First-principles data

## VFeCoIr (Pmmm)
r2SCAN meta-GGA results
formation energy: -0.2 eV atom⁻¹

## Ti2FeIr9 (P4/mmm)
r2SCAN meta-GGA results
formation energy: -0.6 eV atom⁻¹

## Mg2Cd3SSe4 (R3m)
GGA-PBEsol results
formation energy: -0.8 eV atom⁻¹

## NaO₂Cl (Cmcm)
GGA-PBEsol results
formation energy: -0.7 eV atom⁻¹
measured: NaO2Cl (C2/c): formation enthalpy -72.65 kcal/mol (298 K)